Calculations on Sr₂ScCrAsO₃ (P4/nmm, No. 129) with r²SCAN yield a shear elastic modulus of 49.9 GPa, a Young's modulus of 126 GPa, a ν of 0.26, a crystal density of 4.92 g/cm^3, a K of 87.6 GPa and an AU of 0.34.